First-principles data

* FrK$_4$Br$_5$ [Immm, #71], uniaxially strained by +1.2% along [010]: HLE16 computed band gap 6.29 eV
* Cs$_2$LiIrH$_6$ [P$\bar{3}$m1, #164]: r²SCAN shifted to the HSE06 gap + spin-orbit coupling onset of direct absorption at 1 per μm 4.63 eV, computed onset above band gap 0.48 eV, onset of direct absorption at 10 per μm 5.71 eV, direct absorption at 589 nm 0.00 per μm, efficiency of an ideal solar cell 0.5 μm thick by direct absorption 0.0 %
* Th$_2$Pd [I4/mcm, #140]: PBEsol + spin-orbit coupling plasma energy 3.3 eV, root mean square Fermi speed 0.30 ×10⁶ m/s, coupling weighted logarithmic mean phonon energy 8.6 meV, coupling weighted root mean square phonon energy 9.6 meV, lambda times mean square phonon energy 60 meV², phonon energy below which half of lambda lies 8.7 meV
* SnTe(110) (Fm$\bar{3}$m) grown on ZnS(110) (F$\bar{4}$3m): r²SCAN+rVV10 work of separation 0.296 J/m², shortest distance across 2.75 Å, interface dipole -0.439 eV
* Ca$_2$Cu$_3$P$_4$ [Ibam, #72]: DFT (r2SCAN) interband ε2 (0.5 eV) 16, interband ε2 (0.75 eV) 5.7, interband ε2 (1 eV) 3.5, interband ε2 (1.25 eV) 4.7, interband ε2 (1.5 eV) 7.3, interband ε2 (2 eV) 10
* NiFeInO$_4$ [P2$_1$/m, #11]: r²SCAN+U largest atomic moment 3.78 μB, magnetisation 0.00 T, lead of parallel spins over the best other order -90 meV per magnetic atom; vs experiment: NiFeInO4 (spinel, Fd-3m): saturation moment per atom 0.357 μB
* KFe$_2$Se$_3$ [Cmcm, #63]: r²SCAN shifted to the HSE06 gap computed onset above band gap 0.23 eV, onset of direct absorption at 10 per μm 2.34 eV, direct absorption at 589 nm 0.00 per μm, efficiency of an ideal solar cell 0.5 μm thick by direct absorption 16.3 %
* TiPd3Sn [Cmcm]: DFT (r2SCAN) field gradient Vzz (Ti) -0.83 ×10²¹ V/m², field gradient's asymmetry (Ti) 0.24, quadrupole coupling size (Ti) 4.94 MHz, highest NQR line (Ti) 1.05 MHz, field gradient Vzz (Sn) 2.60 ×10²¹ V/m², field gradient's asymmetry (Sn) 0.38